Computed values

With DFT (r2SCAN), we obtain for orthorhombic Pt4Rh3 [#71] an absolute local spin moment on Pt including SOC of 0.23 μB and a net spin magnetic moment including spin–orbit interaction of 2.24 μB per formula unit.